Crystal	Symmetry	Method	Result
NiCo₃Si₈	Cmmm	SevenNet-0 (machine-learned potential)	unit cell volume 311.6 Å³; number of formula units Z 2
GeSi4C5	Imm2	DFT-r2SCAN	unit cell volume (20 atoms) 212.6 Å³